First-principles data

compound; symmetry; functional; magnetization M [Bohr magnetons per atom]
zinc nickel rhodium oxide (ZnNiRhO4); #74; r2SCAN+U; 0.14